We ran r²SCAN+D4 on the (0001) surface of Mo2Si3As3SeS3 in P-6 and found that its surface energy σ is 0.12 J/m^2. When the Fe$_{5}$Co$_{3}$Pd$_{2}$(101) surface in P4/mmm (8.1 Å thick film) is calculated with PBEsol, the surface energy σ is 2.56 J/m^2. When the Ti$_{3}$SbN(111) surface in Pm-3m is calculated with r²SCAN (remark: perhaps lowered by a distortion), the surface energy σ is 1.39 J/m^2. We ran r²SCAN on the (001) surface of LaCoAsH in P4/nmm and found that its surface energy σ is 1.10 J/m^2. We ran r²SCAN on the CuZnAs(0001) surface in P-3m1 (7.2 Å thick film) and found that its surface energy σ is 0.44 J/m^2. When the ZnBeSe$_{2}$(112) surface in P-4m2 (top layer Se, then ZnBe) is calculated with r²SCAN, the surface energy σ is 0.45 J/m^2. We ran r²SCAN+D3(BJ)-ATM on the Ba$_{2}$IrPdIn$_{4}$(010) surface in Amm2 (9.0 Å thick film) (remark: doubtful: it includes the strain energy of another functional's geometry) and found that its surface energy σ is 0.98 J/m^2. When the ScNi(110) surface in Pm-3m (top layer ScNi, then ScNi) is calculated with r²SCAN, the surface energy σ is 1.45 J/m^2. We ran r²SCAN on the (103) surface of Ba3CdZnSc2As2O5 in I-4m2 and found that its surface energy σ is 0.81 J/m^2. We ran HSE12+SOC on the RbAuC$_{2}$(110) surface in P4/mmm (9.5 Å thick film) (remark: doubtful: it includes the strain energy of another functional's geometry) and found that its surface energy σ is 0.13 J/m^2. When the (0001) surface of Fe2Co3Ge in P-3m1 (ending in half a plane of Ge over Co) is calculated with r²SCAN, the surface energy σ is 2.18 J/m^2. When the Sc$_{4}$TiN$_{5}$(110) surface in I4/mmm (8.8 Å thick film) is calculated with r²SCAN, the surface energy σ is 1.32 J/m^2. When the Pb$_{2}$Mn$_{2}$CrO$_{9}$(01-2) surface in P-1 is calculated with r²SCAN+U, the surface energy σ is 0.60 J/m^2. We ran r²SCAN on the ScCu$_{6}$Si$_{2}$(103) surface in P4/mmm and found that its surface energy σ is 1.53 J/m^2. When the (0001) surface of AgBi5Te2 in P-3m1 is calculated with r²SCAN+rVV10, the surface energy σ is 0.23 J/m^2. We ran r²SCAN on the SrZnGa(20-23) surface in P6$_{3}$/mmc and found that its surface energy σ is 0.83 J/m^2. We ran r²SCAN on the Y$_{3}$ZrO$_{6}$(21-31) surface in R-3 (remark: may be polar) and found that its surface energy σ is 1.11 J/m^2. When the YZrO$_{3}$(001) surface in C2 is calculated with r²SCAN, the surface energy σ is 1.18 J/m^2. When the Lu$_{7}$BiMo$_{4}$O$_{24}$(100) surface in P2 is calculated with r²SCAN+U, the surface energy σ is 0.90 J/m^2. We ran r²SCAN on the (001) surface of HoSc4Mg5 in P4/mmm and found that its surface energy σ is 1.06 J/m^2. We ran r²SCAN on the Ni$_{4}$GaGe$_{3}$(100) surface in Cm (non-spin-polarized) and found that its surface energy σ is 1.26 J/m^2. When the Al$_{5}$Mo$_{7}$N$_{14}$(101) surface in Cmcm is calculated with PBEsol, the surface energy σ is 2.68 J/m^2. When the (10-2) surface of realgar (As4S4) in P21/c is calculated with r²SCAN+rVV10, the surface energy σ is 0.21 J/m^2. We ran r²SCAN on the Ti$_{5}$Si(01-12) surface in R32 (top layer a half layer of TiSi, then Ti) and found that its surface energy σ is 2.18 J/m^2. When the Ca$_{5}$Ga$_{2}$Sb$_{6}$(110) surface in Pbam (top layer Ga, then Sb) is calculated with r²SCAN+rVV10, the surface energy σ is 0.69 J/m^2. We ran r²SCAN on the Sc$_{17}$SnB$_{36}$(10-11) surface in R-3m and found that its surface energy σ is 2.54 J/m^2. When the ScNi$_{3}$(310) surface in Cmcm is calculated with r²SCAN, the surface energy σ is 2.12 J/m^2. When the CoRh$_{3}$Al$_{10}$(11-20) surface in P6$_{3}$/mmc (non-spin-polarized) is calculated with r²SCAN, the surface energy σ is 1.61 J/m^2. We ran HSE06 on the VW$_{2}$(001) surface in I4/mmm (4.6 Å thick film) (remark: doubtful: it includes the strain energy of another functional's geometry) and found that its surface energy σ is 4.39 J/m^2. We ran r²SCAN+rVV10 on the TlNbI$_{3}$Br$_{3}$(3-1-21) surface in R3 and found that its surface energy σ is 0.17 J/m^2. We ran r²SCAN on the half-Heusler ScRhTe(110) surface (top layer ScRhTe, then ScRhTe) and found that its surface energy σ is 1.08 J/m^2. When the (001) surface plane of chromium selenide bromide (CrSeBr) in Pmmn is calculated with r²SCAN+rVV10, the surface energy σ is 0.13 J/m^2.